GGA-PBE predicts that the (10-10) surface of SnSiGe2 (P63mc) (14.3 Å film, hydrogen-capped) has a surface electron affinity of 3.98 eV.
rev-vdW-DF2 predicts that PbTeO3 (I4mm) has a net magnetic moment of 0.00 μB/atom.
r2SCAN+rVV10 predicts that RbFe<sub>2</sub>S<sub>3</sub> (Cmcm) has a net magnetic moment of 0.00 μB/atom.
SCAN gives RhNaRb<sub>2</sub>F<sub>6</sub> (Fm-3m) a calculated smallest direct gap of 2.657 eV.
GGA-PBEsol predicts that WTaAl<sub>2</sub> (P4/mmm) (at the lattice parameters of TiTaAl<sub>2</sub>) has a lowest optical phonon at the zone centre (negative if imaginary) of 77.69 cm⁻¹.
r2SCAN+U gives Tl<sub>7</sub>Ni<sub>2</sub>F<sub>11</sub> (Imm2) a density of 7.89 g/cm³.
r²SCAN gives TiAg<sub>3</sub> (P4/mmm) a volume of 17.1 Å³/atom.
LDA predicts that Heusler MgNi<sub>2</sub>In has a volume of 13.6 Å³/atom.